First-principles data

r2SCAN+rVV10 predicts that Ba2LaGeS5 (Cmc21) has a centre of gravity of the occupied Ge 4s states with respect to the Fermi energy of -9.04 eV, a 4p-projected electron count per Ge site in the occupied bands of 2.1, a 3p-projected electron count per S site in the occupied bands of 4.9 and a centre of gravity of the occupied S 3p states with respect to the Fermi energy of -3.09 eV.

r2SCAN+rVV10 gives SiBON glass (34.6 at.% Si, 2.6 at.% B, 42.1 at.% O and 20.7 at.% N) (remark: a learned potential made the glass) a mass per unit volume of 2.538 g/cm^3, a Young modulus of 117.513 GPa, an average cation coordination number of 3.897, a mean bond distance of 1.656 angstrom and a per-atom formation energy of -2.192 eV atom⁻¹.